{"formula": "Ti5VFe4", "sg": "P4/mmm, No. 123", "xc": "r2SCAN+DMFT at 600 K with a fixed double counting", "remark": "with mostly assumed scattering", "electrons' thermal conductivity at 600 K by DMFT [W/(m K)]": 25.6}